## monoclinic Cs5NpO5 in C2/m, 237Np Mössbauer spectrum
r²SCAN results
isomeric shift of Np referred to NpAl2: -58 mm/s

## Na4Np3VS8 in R-3m, 237Np Mössbauer spectrum
r²SCAN results
isomeric shift of Np referred to NpAl2: 11 mm/s

## tetragonal Al4IrNpSi2 in P4/mmm, 237Np Mössbauer spectrum
r²SCAN results
isomeric shift of Np referred to NpAl2: 27 mm/s

## NpMoO4 in Cmmm, 237Np Mössbauer spectrum
r²SCAN results
isomeric shift of Np referred to NpAl2: -28 mm/s

## Cs2Rh2NpS6 in C2/m, 237Np Mössbauer spectrum
r2SCAN+rVV10 results
isomeric shift of Np referred to NpAl2: -6 mm/s

## orthorhombic LiNp2RbS4 in Cmcm, 237Np Mössbauer spectrum
r²SCAN results
isomeric shift of Np referred to NpAl2: 24 mm/s

## Ca4NpN4 in C2/m, 237Np Mössbauer spectrum
r²SCAN results
isomeric shift of Np referred to NpAl2: -37 mm/s

## monoclinic Cl8NpSn2 in C2/m, 237Np Mössbauer spectrum
r2SCAN+rVV10 results
isomeric shift of Np referred to NpAl2: -4 mm/s